r2SCAN meta-GGA predicts that ZrPS in No. 129 has an absorption of a small sphere in water (400 to 700 nm) of 13 μm²/μm³ and an absorption of a small sphere in water (700 to 1350 nm) of 6.8 μm²/μm³.

r²SCAN+rVV10 gives NiCoSe4 in P2/m an absorption of a small sphere in water (400 to 700 nm) of 16 μm²/μm³ and an absorption of a small sphere in water (700 to 1350 nm) of 5.0 μm²/μm³.

r2SCAN meta-GGA gives BaZn3 in No. 194 an absorption of a small sphere in water (400 to 700 nm) of 15 μm²/μm³ and an absorption of a small sphere in water (700 to 1350 nm) of 4.5 μm²/μm³.

r2SCAN meta-GGA gives ZrPd9In2 in No. 123 an absorption of a small sphere in water (400 to 700 nm) of 13 μm²/μm³ and an absorption of a small sphere in water (700 to 1350 nm) of 4.2 μm²/μm³.